Computed values

Ni9Ti2Hf (P63/mmc), (0001) slab, NSP calculation by r2SCAN => γ_surf 2.4 J m⁻²
TaV3 (Fm-3m), (210) surface by PBEsol => γ_surf 2.8 J m⁻²
Cr2Co4O9 (P-3c1), (0001) slab by r2SCAN => γ_surf 1.9 J m⁻²
CrNaF6 (P42/mcm), (102) slab by r²SCAN+U+rVV10 => γ_surf 0.2 J m⁻²
Lu2CuGa3 (P3m1), (01-12) surface by r2SCAN => γ_surf 1.4 J m⁻²
Cu(OH)F (copper hydroxyfluoride) (P21/c), (100) slab, H termination above F by r²SCAN+rVV10 => γ_surf 0.5 J m⁻²
ScCo2Ge (Fm-3m), (210) surface by r2SCAN => γ_surf 2.0 J m⁻²
MgCdS2 (P-4m2), (100) surface, 14.2 Å film by PBEsol => γ_surf 0.5 J m⁻²
Cu3Au-type Pt3Cr, (111) slab by r2SCAN => γ_surf 1.9 J m⁻²
Ta2InBiO8 (P2/c), (21-1) slab by r²SCAN+rVV10 => γ_surf 1.0 J m⁻²
Ti3GeN (Cmcm), (010) slab, Ge termination above 2 Ti by r2SCAN => γ_surf 2.3 J m⁻²
In5CoY (P4/mmm), (112) slab, 2 In termination above YCoIn by r2SCAN => γ_surf 0.9 J m⁻²
Si16C15N (I-43m), (111) surface by r2SCAN => γ_surf 3.6 J m⁻²
Sc2Fe3Co (R-3m), (02-21) surface by r2SCAN => γ_surf 2.2 J m⁻²
VW2Mo2 (C2/m), (11-1) surface by r2SCAN => γ_surf 3.6 J m⁻²
Nb2OF5 (I4/mmm), (310) slab by r2SCAN => γ_surf 0.6 J m⁻²